Computed values

With r²SCAN, we obtain for CaNi2P2 (space group I4/mmm) (lattice parameters set to YNi2P2 values) a density of electronic states g(E) within roughly 0.2 eV on either side of the Fermi level of 0.420 states/eV per atom, a direction-averaged Drude plasma frequency of 4.688 eV, an ab-plane unscreened plasma frequency of 4.327 eV, an ω_p ∥ c of 5.338 eV, a direction-averaged resistivity scaling figure of merit (ρ_0λ) of 12.25 10⁻¹⁶ Ω m² and a ρλ figure of merit for basal-plane transport of 13.83 10⁻¹⁶ Ω m².

With r²SCAN, we obtain for ZrTi2N3 (space group P-3m1) a density of electronic states g(E) within roughly 0.2 eV on either side of the Fermi level of 0.362 states/eV per atom.

With PBE+rVV10L, we obtain for CaF2-type CoSi2 a density of electronic states g(E) within roughly 0.2 eV on either side of the Fermi level of 0.348 states/eV per atom and a Fermi-surface average of v_F of 7.418 10⁵ m/s.

With r²SCAN, we obtain for PtPd3Ni2Si3 (space group Amm2) a density of electronic states g(E) within roughly 0.2 eV on either side of the Fermi level of 0.205 states/eV per atom.

Calculations on ScPt2 (space group Fd-3m) with DFT-LDA yield a density of electronic states g(E) within roughly 0.2 eV on either side of the Fermi level of 0.811 states/eV per atom, a G_VRH of 98.95 GPa, an E_Hill of 257.9 GPa, a C11 of 313.3 GPa, a C12 of 170.6 GPa and a C44 of 123.2 GPa.

With revPBE, we obtain for Cu (space group Fm-3m) (1.5 GPa) a density of electronic states g(E) within roughly 0.2 eV on either side of the Fermi level of 0.286 states/eV per atom and a Fermi-surface average of v_F of 11.35 10⁵ m/s.

With WC, we obtain for Ta (space group Im-3m) (at 8 GPa) a density of electronic states g(E) within roughly 0.2 eV on either side of the Fermi level of 1.262 states/eV per atom and a Fermi-surface average of v_F of 6.384 10⁵ m/s.

Calculations on SrAg2Ge2 (space group I4/mmm) with rev-vdW-DF2 yield a density of electronic states g(E) within roughly 0.2 eV on either side of the Fermi level of 0.313 states/eV per atom.